Calculations on LiLuSn [P63mc] with DFT (r2SCAN) yield a density of states at the Fermi level of 0.17 per eV per atom.
With r2SCAN+U, we obtain for AgCoIrO6 [P-31c] a density of states at the Fermi level of 0.46 per eV per atom.
With DFT (r2SCAN), we obtain for Ni2Pt8Rh3 [P-1] a density of states at the Fermi level of 1.22 per eV per atom.
With DFT (r2SCAN), we obtain for HfNi6Si4 [P-6m2] a density of states at the Fermi level of 0.67 per eV per atom.
With DFT (r2SCAN), we obtain for Ag6BiSn [P-6m2] a density of states at the Fermi level of 0.31 per eV per atom.
Calculations on TlYb2 [Pnma] with DFT (r2SCAN) yield a density of states at the Fermi level of 1.45 per eV per atom.
Calculations on CoNi4Pd3 [I4/mmm] with DFT (r2SCAN) yield a density of states at the Fermi level of 1.01 per eV per atom.
With DFT (r2SCAN), we obtain for ZrPd5Al [P4/mmm] a density of states at the Fermi level of 0.16 per eV per atom.
Calculations on LaSn4 [Imma] with DFT (r2SCAN) yield a density of states at the Fermi level of 0.41 per eV per atom.
With DFT (r2SCAN), we obtain for AsMg23Y6 [Fm-3m] a density of states at the Fermi level of 0.56 per eV per atom.
With DFT (r2SCAN), we obtain for FeMn6Ru [Cmmm] a density of states at the Fermi level of 0.34 per eV per atom.
With DFT (r2SCAN), we obtain for Ca2NiZn3Ge4 [P-4m2] a density of states at the Fermi level of 0.38 per eV per atom.
With DFT (r2SCAN), we obtain for Heusler Cu2InLu a density of states at the Fermi level of 0.33 per eV per atom.
Calculations on PtAuBi4 [P21/c] with r2SCAN+rVV10 yield a density of states at the Fermi level of 0.50 per eV per atom.
Calculations on NaTl-type LiZn [Fd-3m] with DFT (r2SCAN) yield a density of states at the Fermi level of 0.29 per eV per atom.
Calculations on AuLaPdSr [Amm2] with DFT (r2SCAN) yield a density of states at the Fermi level of 0.71 per eV per atom.
Calculations on Ga2Ni2Si [P-3m1] with DFT (r2SCAN) yield a density of states at the Fermi level of 0.24 per eV per atom.
With DFT (r2SCAN), we obtain for AuCu4Pd15 [P4/mmm] a density of states at the Fermi level of 1.09 per eV per atom.
With DFT (r2SCAN), we obtain for AuHfInMg [P4mm] a density of states at the Fermi level of 0.47 per eV per atom.
With r2SCAN+U, we obtain for Ag2B2FeO6 [P-1] a density of states at the Fermi level of 0.13 per eV per atom.
With DFT (r2SCAN), we obtain for Ge3Ru4Sc [I4/mmm] a density of states at the Fermi level of 0.20 per eV per atom.
With r2SCAN+rVV10, we obtain for MnS6Sb2Tl2 [C2/m] a density of states at the Fermi level of 0.40 per eV per atom.
Calculations on LaMgZn [P-6m2] with DFT (r2SCAN) yield a density of states at the Fermi level of 0.78 per eV per atom.
With DFT (r2SCAN), we obtain for AuInPdY [F-43m] a density of states at the Fermi level of 0.47 per eV per atom.
Calculations on BaHgSn [P6_3/mmc] with DFT (r2SCAN) yield a density of states at the Fermi level of 0.087 per eV per atom.
With r2SCAN+rVV10, we obtain for La4PPdTe2 [P2/m] a density of states at the Fermi level of 0.69 per eV per atom.
With DFT (r2SCAN), we obtain for CoInS3Ta [P2_1/m] a density of states at the Fermi level of 0.20 per eV per atom.
With DFT (r2SCAN), we obtain for Au2La4PtRh [P2/m] a density of states at the Fermi level of 0.54 per eV per atom.
Calculations on Pt5Rh7 [C2/m] with DFT (r2SCAN) yield a density of states at the Fermi level of 1.53 per eV per atom.
Calculations on Ag5Au [Amm2] with DFT (r2SCAN) yield a density of states at the Fermi level of 0.28 per eV per atom.
Calculations on Pd3Sb [I4/mmm] with DFT (r2SCAN) yield a density of states at the Fermi level of 0.26 per eV per atom.
Calculations on AuSe2Sn [R-3m] with DFT (r2SCAN) yield a density of states at the Fermi level of 0.21 per eV per atom.